First-principles data

* Al4C2SSe (space group I-4): r2SCAN meta-GGA cell volume 253.2 Å³, number of formula units Z 2
* Ca3CTe (space group Pm-3m): DFT (PBEsol) unit cell volume (5 atoms) 122.0 Å³
* GaScO3 (space group R3c): MACE-MPA-0+D3(BJ) (machine-learned potential) unit-cell volume (hexagonal axes, Z = 6) 322.0 Å³
* ordered In0.5Al0.5As0.5Sb0.5 (space group P3m1): DFT (PBEsol) volume of the conventional unit cell 115.1 Å³, number of atoms in the cell 4, volume per atom 28.77 Å³